Calculated properties

Within DFT (r2SCAN), Mg7Au2Ga in #156 is found to have a unit cell volume of 207.6 Å³, a number of atoms in the cell of 10 and a volume per atom of 20.76 Å³.
V3CAs in #63 was studied in DFT (r2SCAN), where its conventional cell volume (20 atoms) equals 239.6 Å³ and its volume per atom equals 11.98 Å³.
In5Ge in P2/m was studied in PET-OMat-S (machine-learned potential) (remark: doubtful: it relaxed to a cell whose proportions differ from the given one's by over 8%), where its unit cell volume (6 atoms) equals 159.2 Å³ and its volume per atom equals 26.53 Å³.
Within DFT-PBEsol, CsVTe3 in #20 is found to have a unit cell volume of 647.6 Å³ and a number of atoms in the cell of 20.